Computed values

r²SCAN+U predicts that MnSb4O12 in P1 has a magnetic moment of 0.00 μB/formula unit.

r2SCAN gives rhombohedral Be4Co3P in R-3m (remark: the magnetic order is undecided) a magnetic moment of 0.00 μB/formula unit.

r2SCAN predicts that cubic LiPSr in F-43m has a magnetic moment of 0.00 μB/formula unit.

PBEsol predicts that orthorhombic AgCuMn2P2 in Pmm2 has a magnetic moment of 0.00 μB/formula unit.

r²SCAN+D4 gives monoclinic AlCuF7Ga in Cc a magnetic moment of 0.00 μB/formula unit.

BLYP predicts that cubic MnZn in Pm-3m (remark: other calculations of this phase find no net moment) has a magnetic moment of 2.74 μB/formula unit.

r2SCAN predicts that triclinic AlGa14O24Ti in P1 (remark: the magnetic order is undecided) has a magnetic moment of 0.99 μB/formula unit.

r2SCAN predicts that tetragonal BaCo4La8 in I4/m has a magnetic moment of 0.00 μB/formula unit.

r2SCAN gives Tm8Co3Pt21 in I4/mmm (remark: 4f moments left out; the magnetic order is undecided) a magnetic moment of 6.1 μB/formula unit.

LDA predicts that tetragonal Cl2S4Sc2V in I4/mmm (remark: another spin order may be lower) has a magnetic moment of 1.00 μB/formula unit.

r2SCAN predicts that Li4Sr3Si2N6 in C2/m has a magnetic moment of 0.00 μB/formula unit.

r²SCAN+U gives Ca4VO5 in C2/m a magnetic moment of 0.00 μB/formula unit.

r2SCAN gives tetragonal MnTa in P4/nmm a magnetic moment of 0.00 μB/formula unit.

r²SCAN+U gives cubic MnO6PuRa2 in Fm-3m a magnetic moment of 0.00 μB/formula unit.

r2SCAN predicts that orthorhombic Fe3MnNiPt in Pmm2 (remark: another spin order may be lower) has a magnetic moment of 13.66 μB/formula unit.

r2SCAN predicts that trigonal In3SbTe2 in P-3m1 has a magnetic moment of 0.00 μB/formula unit.

r2SCAN predicts that Mn4AlSnGe in P4mm (remark: the magnetic order is undecided) has a magnetic moment of 4.1 μB/formula unit.

r2SCAN predicts that MgTi3Ni2B4 in Pmmm has a magnetic moment of 0.00 μB/formula unit.

r2SCAN predicts that cubic AlP2 in Pa-3 has a magnetic moment of 0.00 μB/formula unit.

r2SCAN gives trigonal FeNi in P-3m1 a magnetic moment of 3.4 μB/formula unit.

r²SCAN+rVV10 gives orthorhombic Li5NaS3 in Imm2 a magnetic moment of 0.00 μB/formula unit.

HSE06 predicts that monoclinic CaLaMgO6Ta in P2_1 has a magnetic moment of 0.00 μB/formula unit.

r²SCAN+rVV10 predicts that wurtzite AsTl has a magnetic moment of 0.00 μB/formula unit.

r2SCAN gives Ba3BiSnO4 in P4/nmm a magnetic moment of 0.31 μB/formula unit.

r²SCAN+U predicts that monoclinic K2Ni2O6Te in C2/m has a magnetic moment of 0.00 μB/formula unit.

r2SCAN predicts that tetragonal Ba3F2Ni2O5 in I4/mmm (remark: another spin order may be lower) has a magnetic moment of 2.00 μB/formula unit.

PBE predicts that orthorhombic AlO6TaZr in Fdd2 has a magnetic moment of 0.00 μB/formula unit.

r²SCAN+rVV10 gives monoclinic F5Mo in C2/m a magnetic moment of 0.00 μB/formula unit.

r²SCAN+rVV10 gives monoclinic Nb3SbTe3 in P2_1/m a magnetic moment of 0.00 μB/formula unit.

optB86b-vdW predicts that monoclinic Bi2ClInS4 in C2/m has a magnetic moment of 0.00 μB/formula unit.

r2SCAN predicts that monoclinic Cr2Ru5 in C2/c has a magnetic moment of 0.00 μB/formula unit.

r2SCAN predicts that orthorhombic BNSc3 in Imm2 has a magnetic moment of 0.92 μB/formula unit.